Calculations on the (10-10) face of CaSr4Ba7 (P-3m1) (17.5 Å thick) with DFT-PBEsol yield a surface energy of 0.45 J/m^2. Calculations on the (101) surface of SrPd8Cu4 (I4/mmm) with DFT-r2SCAN yield a surface energy of 1.50 J/m^2. Calculations on the (110) face of Pd2MgLa2 (P4/mbm) (outermost layer half a plane of Mg, subsurface La) with DFT-r2SCAN yield a surface energy of 1.08 J/m^2. Calculations on the (210) surface of La3InB (Pm-3m) with DFT-r2SCAN (remark: perhaps lowered by a distortion) yield a surface energy of 0.88 J/m^2. Calculations on the (112) surface of Ti4NbGe3 (I4/mcm) with DFT-r2SCAN yield a surface energy of 1.96 J/m^2. Calculations on the (311) face of NiZrGe half-Heusler (non-spin-polarized) with DFT-r2SCAN (remark: may be polar) yield a surface energy of 2.33 J/m^2. With DFT-r2SCAN, we obtain for the (211) face of RuZnLaSrO6 (F-43m) (remark: perhaps lowered by a distortion) a surface energy of 1.23 J/m^2. With r2SCAN+U, we obtain for the (111) face of double perovskite MoNiBa2O6 a surface energy of 1.04 J/m^2. With DFT-r2SCAN, we obtain for the (110) face of CoNbSi (F-43m) (non-spin-polarized) a surface energy of 2.85 J/m^2. With DFT-r2SCAN, we obtain for the (310) face of dizinc stannate (Zn2SnO4) (Cmmm) (outermost layer half a plane of O, subsurface Zn, half a plane of O and Sn) a surface energy of 1.00 J/m^2. With DFT-PBEsol, we obtain for the (100) face of sodium chromate(VI) (Na2CrO4) (I-42m) (13.8 Å thick) a surface energy of 0.28 J/m^2. With DFT-r2SCAN, we obtain for the (100) face of Sn2NaI5 (Cmcm) a surface energy of 0.09 J/m^2. Calculations on the (11-2) surface of Ti7SnNb8Sb8O48 (P1) with DFT-r2SCAN yield a surface energy of 0.96 J/m^2. With r2SCAN+rVV10, we obtain for the (111) face of mercury(II) selenide (HgSe) (Pnma) a surface energy of 0.31 J/m^2. With DFT-r2SCAN, we obtain for the (102) surface of RbKS (Pnma) a surface energy of 0.33 J/m^2. Calculations on the (010) face of InTi3N (Cmmm) (outermost layer half a plane of In, subsurface 2 Ti) with DFT-r2SCAN yield a surface energy of 1.70 J/m^2.